r²SCAN+rVV10 shifted to the HSE06 gap predicts that Al2MgCl8 (C2/c) has a RI (589 nm, ⊥ bc plane) of 1.68, a refractive index n along [010] at λ = 589 nm of 1.69 and a c-axis refractive index at 589 nm of 1.70.

r²SCAN+U gives UMgRbCl6 (P-31c) an electron DOS effective mass of 9.8 mₑ, a CB effective density of states at room temperature of 7.7e+20 cm^-3, a separation between the lowest conduction band and the next one of the same spin of 0.00 eV, a separation between E_c↑ and E_c↓ of 0.33 eV, a hole density-of-states effective mass of 41 mₑ and a hole effective density of states (Nv) at room temperature of 6.5e+21 cm^-3.

r²SCAN+rVV10 gives BiAcLaN (P4/nmm) a formation energy relative to the convex hull of 0.0 meV/atom, a cohesive energy E_c of 5.33 eV/atom, a theoretical density of 8.43 g cm⁻³ and a formation enthalpy with spin-orbit coupling of -1.471 eV/atom.

r²SCAN+U+rVV10 shifted to the HSE06 gap predicts that MnGaCl5 (C2/c) has a principal refractive index at 589 nm (16° from a) of 1.78, a refractive index n along [010] at λ = 589 nm of 1.79 and a principal refractive index at 589 nm (axis inclined 12° to c) of 1.83.

r²SCAN+U predicts that the (110) surface of CoF2 (P42/mnm) (ending in F over Co2F2) has a displacement of surface fluorine atoms away from the middle of the slab of -0.04 Å.

r²SCAN+rVV10 gives C13H10O5 (P-1) an electron band mass of 19.00 mₑ.

r2SCAN meta-GGA predicts that Ga3Ru4Ta (I4/mmm) has an incompressibility of 244 GPa.

r2SCAN meta-GGA predicts that high-pressure UO3 (+5.4% [100]/[010] shear strain) has an elastic strain energy of 11.68 meV/atom.